Formula	Method	Remark	Energy difference between the ground state and the next level [meV]
GaP doped with beryllium to a concentration of 1×10¹⁵ cm⁻³ at a strain of +0.45%	VASP (r²SCAN)	the next with an even envelope	26.0